DFT results

Within r2SCAN, Nd2O2(CO3) (space group Cmcm) is found to have a unit-cell volume of 435.2 Å³ and a number of atoms in the cell of 32.
Within r2SCAN, Co6BSnPb (space group F-43m) is found to have a unit-cell volume of 462.0 Å³, a number of atoms in the cell of 36 and a volume per atom of 12.83 Å³.
Within r2SCAN, ZnRh2O4 spinel is found to have a unit-cell volume (56 atoms) of 619.4 Å³.
Within PBEsol, Fe8Co4Ni3Pd (space group Pmm2) is found to have a unit-cell volume (Z = 1) of 177.2 Å³.